Simulation summary

When TaMnAl (Imma) is calculated with r²SCAN, the hull distance is 0.0 meV atom⁻¹, the crystal binding energy relative to isolated atoms is 5.24 eV atom⁻¹, the electronic DOS g(E<sub>F</sub>) is 0.25 per eV per atom, the unrenormalised electronic heat capacity coefficient is 1.74 mJ/(mol K²), the ρ<sub>calc</sub> is 9.72 g/cc and the formation energy with SOC is -0.315 eV atom⁻¹.

We ran r²SCAN on Pr2Mo2C3 (P21/c) and found that its hull distance is 0.0 meV atom⁻¹, its electronic DOS g(E<sub>F</sub>) is 0.36 per eV per atom, its unrenormalised electronic heat capacity coefficient is 6.02 mJ/(mol K²) and its ρ<sub>calc</sub> is 7.52 g/cc.